Simulation summary

Ca2VO4, (010) thin film, thickness: approx. 14 Å, indexing: ordered cell | GGA-PBEsol | total magnetic moment per atom 0.14 μ_B/atom
tetragonal Fe7Pt2Ni5 in P4/mmm | PBEsol+SOC | total magnetic moment per atom 1.60 μ_B/atom
Ni2InSb3 in P21/m | r²SCAN+rVV10 | total magnetic moment per atom 0.00 μ_B/atom
triclinic Gd7Ti5O20 in P1 | r²SCAN (remark: the magnetic order is undecided) | total magnetic moment per atom 0.19 μ_B/atom
CrTiVS4 in Cm | r²SCAN | total magnetic moment per atom 0.00 μ_B/atom
monoclinic CaAg3O(PO4)3 in P21/m | r²SCAN | total magnetic moment per atom 0.01 μ_B/atom
tetragonal Fe2CuCo2NiCd2 in P-4m2 | GGA-PBEsol | total magnetic moment per atom 1.07 μ_B/atom
tetragonal Mn2Co in I4/mmm | r²SCAN | total magnetic moment per atom 0.00 μ_B/atom
Sc2MgCu2 in P4/mbm | r²SCAN | total magnetic moment per atom 0.00 μ_B/atom
orthorhombic CuGeAsSe in Pca21 | r²SCAN | total magnetic moment per atom 0.00 μ_B/atom
triclinic FrPt(SO4)2 in P-1 | r²SCAN | total magnetic moment per atom 0.00 μ_B/atom
orthorhombic Mg14CrCu in Amm2 | r²SCAN | total magnetic moment per atom 0.00 μ_B/atom